Simulation summary

crystal, space group, theory, remark, result
TiNiAl4, F222, MACE-MPA-0 (machine-learned potential), -, unit-cell volume 359.0 Å³; number of atoms in the cell 24; volume per atom 14.96 Å³
NbMoCN, "P6₃mc, No. 186", PET-MAD-S 1.6 (machine-learned potential), -, conventional cell volume 86.06 Å³; number of formula units Z 2
CsKLiP, R3m, PBEsol, doubtful: two programs disagree under PBEsol, cell volume (hexagonal axes) 439.1 Å³; number of formula units Z 3
CaRuAsF, "P4/nmm, No. 129", r2SCAN, -, unit cell volume (8 atoms) 132.7 Å³